Computed values

Within r²SCAN + SOC, orthorhombic YCoZn$_{2}$ [Cmcm, orthorhombic] is found to have an orbital moments (spins along a, Co) of 0.063 μB. tetragonal FeNi$_{4}$Rh$_{4}$ [I4/mmm, tetragonal] was studied in r²SCAN + SOC, where its orbital moments (spins along c, Ni) equals 0.052 μB and its orbital moments (spins along a, Ni) equals 0.052 μB.